Computed values

r2SCAN+rVV10 predicts that amorphous Sn$_8$Ge$_{28}$Te$_{64}$ (remark: a learned potential made the glass) has a mass per unit volume of 5.571 g/cc, an E-modulus of 23.667 GPa, a mean coordination number of 2.780, an average bond length of 2.754 Å and an energy of formation ΔE$_f$ of 0.022 eV per atom.

r²SCAN predicts that Ba3Ru2P4 [C2/c] has a crystal density of 5.19 g/cc, an energy above the convex hull of competing phases of 47 meV/atom, a crystal binding energy relative to isolated atoms of 4.69 eV per atom and a DOS(E$_F$) of 0.25 per eV per atom.

r²SCAN gives B$_2$TiV [Amm2] a crystal density of 5.14 g/cc, an energy above the convex hull of competing phases of 17 meV/atom, a crystal binding energy relative to isolated atoms of 6.33 eV per atom and a DOS(E$_F$) of 0.47 per eV per atom.

r2SCAN+rVV10 predicts that Bi$_3$Ni$_3$Ti$_2$ [Cmcm] has a crystal density of 9.01 g/cc, an energy above the convex hull of competing phases of 137 meV/atom, a crystal binding energy relative to isolated atoms of 4.20 eV per atom and a DOS(E$_F$) of 0.47 per eV per atom.

r²SCAN gives FeV$_5$W$_2$ [I4/mmm] a crystal density of 10.3 g/cc.

GGA-PBEsol predicts that ReGe [P213] has a crystal density of 14.74 g/cc, a mean nearest-neighbour distance of 2.452 Å, a unit-cell parameter a of 4.886 Å and an average distance from the Re site to its 13 nearest neighbors of 2.795 Å.

r2SCAN+rVV10 predicts that Fe$_8$NbScZr$_2$ [P3m1] has a crystal density of 7.37 g/cc, an energy above the convex hull of competing phases of 16 meV/atom, a crystal binding energy relative to isolated atoms of 5.34 eV per atom and a DOS(E$_F$) of 0.58 per eV per atom.

r2SCAN+rVV10 predicts that FeP$_4$Si$_4$ [P1] has a crystal density of 3.41 g/cc, an energy above the convex hull of competing phases of -36 meV/atom and a crystal binding energy relative to isolated atoms of 4.55 eV per atom.

GGA-PBEsol predicts that CrRu$_3$Zn$_2$ [P4/mmm] has a crystal density of 10.37 g/cc, a mean nearest-neighbour distance of 2.539 Å, a unit-cell parameter a of 2.920 Å, a length of lattice vector c of 9.121 Å and an average distance d$_{avg}$ from Ru to the 8 nearest atoms of 2.565 Å.

r²SCAN gives PaPdGa4Sn [I4/mmm] a crystal density of 8.92 g/cc, an energy above the convex hull of competing phases of 34 meV/atom, a crystal binding energy relative to isolated atoms of 4.00 eV per atom and a DOS(E$_F$) of 0.70 per eV per atom.

r²SCAN gives Ti2AlSi2 [P4/mbm] a crystal density of 4.01 g/cc.

r²SCAN predicts that Ag$_5$Cd$_5$Sr$_2$ [Pmmm] has a crystal density of 7.61 g/cc, an energy above the convex hull of competing phases of -2 meV/atom, a crystal binding energy relative to isolated atoms of 2.18 eV per atom and a DOS(E$_F$) of 0.42 per eV per atom.

r2SCAN+rVV10 gives amorphous Si$_{0.74}$Al$_{0.26}$O$_{1.654}$N$_{0.144}$ (remark: a learned potential made the glass) a mass per unit volume of 2.391 g/cc, an E-modulus of 76.305 GPa, an average cation coordination number of 3.990, an average bond length of 1.664 Å and an energy of formation ΔE$_f$ of -2.802 eV per atom.

r²SCAN gives I$_2$SiTe [Pna2$_1$] a crystal density of 3.96 g/cc, an energy above the convex hull of competing phases of 5 meV/atom and a crystal binding energy relative to isolated atoms of 2.67 eV per atom.

r2SCAN+rVV10 predicts that amorphous Al29Hf28La27Y16 oxide (remark: a learned potential made the glass) has a mass per unit volume of 6.317 g/cc, an E-modulus of 113.332 GPa, an average cation coordination number of 5.978, an average bond length of 2.196 Å and an energy of formation ΔE$_f$ of -3.636 eV per atom.

r2SCAN+rVV10 gives amorphous Hf51Zr49 oxynitride with 5% N (remark: a learned potential made the glass) a mass per unit volume of 7.529 g/cc, an E-modulus of 152.673 GPa, an average cation coordination number of 6.466, an average bond length of 2.126 Å and an energy of formation ΔE$_f$ of -3.570 eV per atom.

r²SCAN predicts that Ag2NbO3 [P21/c] has a crystal density of 6.96 g/cc, an energy above the convex hull of competing phases of 9 meV/atom, a crystal binding energy relative to isolated atoms of 5.19 eV per atom and a DOS(E$_F$) of 0.08 per eV per atom.

r2SCAN+rVV10 gives O$_5$Sb$_2$Sn$_2$ [Cmce] a crystal density of 5.67 g/cc, an energy above the convex hull of competing phases of 148 meV/atom and a crystal binding energy relative to isolated atoms of 4.40 eV per atom.

r²SCAN gives PbTiTeO6 [Pna21] a crystal density of 6.94 g/cc, an energy above the convex hull of competing phases of 20 meV/atom and a crystal binding energy relative to isolated atoms of 4.89 eV per atom.

r²SCAN predicts that BaP$_2$Sn$_2$ [R$\bar{3}$m] has a crystal density of 5.20 g/cc, an energy above the convex hull of competing phases of 25 meV/atom and a crystal binding energy relative to isolated atoms of 3.65 eV per atom.

r²SCAN gives rock-salt TiC [Fm-3m] a crystal density of 4.907 g/cc, a mean nearest-neighbour distance of 2.164 Å and an average distance d$_{avg}$ from C to the 2 nearest atoms of 2.164 Å. Experiment gives TiC (Fm-3m) a density of 4.93 g/cm³ (fcc).

r²SCAN gives W6Co6Si [R-3m] a crystal density of 15.11 g/cc, an energy above the convex hull of competing phases of 31 meV/atom, a crystal binding energy relative to isolated atoms of 6.28 eV per atom and a DOS(E$_F$) of 0.59 per eV per atom.

r2SCAN+U predicts that Tl2VF6 [Immm] (remark: elastically unstable) has a crystal density of 6.15 g/cc.

r²SCAN gives Cr$_5$S$_2$Se$_6$ [C2/m] a crystal density of 5.10 g/cc, an energy above the convex hull of competing phases of 16 meV/atom, a crystal binding energy relative to isolated atoms of 3.80 eV per atom and a DOS(E$_F$) of 0.29 per eV per atom.

r2SCAN+U+rVV10 gives MoO$_5$V [P4/n] a crystal density of 4.25 g/cc and an energy above the convex hull of competing phases of 21 meV/atom.

r²SCAN predicts that beta-HgS [F$\bar{4}$3m] has a crystal density of 7.42 g/cc, a crystal binding energy relative to isolated atoms of 1.92 eV per atom and a DOS(E$_F$) of 0.004 per eV per atom. Experiment gives it a density of 7.712 g/cm³ (metacinnabar, X-ray) and a cohesive energy of 95 kcal/mol (four-coordinate structure).

GGA-PBEsol predicts that Sb$_2$Sc$_3$Se [Immm] has a crystal density of 5.54 g/cc, an energy above the convex hull of competing phases of 17 meV/atom and a DOS(E$_F$) of 0.38 per eV per atom.

r2SCAN+rVV10 gives amorphous Si69Zr18Al13 oxynitride with 58% N (remark: a learned potential made the glass) a volumetric mass density of 3.40 g/cc.

r²SCAN predicts that BaMn$_2$Sn$_2$ [I4/mmm] has a crystal density of 6.05 g/cc, an energy above the convex hull of competing phases of -19 meV/atom, a crystal binding energy relative to isolated atoms of 3.44 eV per atom and a DOS(E$_F$) of 0.14 per eV per atom.

r²SCAN gives BiCu$_3$O$_6$ [Cmmm] a crystal density of 7.36 g/cc, an energy above the convex hull of competing phases of 95 meV/atom, a crystal binding energy relative to isolated atoms of 3.82 eV per atom and a DOS(E$_F$) of 0.24 per eV per atom.

r²SCAN predicts that V64AgAl31C32 [P-6m2] has a crystal density of 5.02 g/cc, an energy above the convex hull of competing phases of 7 meV/atom, a crystal binding energy relative to isolated atoms of 5.71 eV per atom and a DOS(E$_F$) of 0.59 per eV per atom.

r2SCAN+rVV10 gives GeRu$_2$Zr [Fm$\bar{3}$m] a crystal density of 10.06 g/cc, an energy above the convex hull of competing phases of -19 meV/atom and a crystal binding energy relative to isolated atoms of 6.51 eV per atom.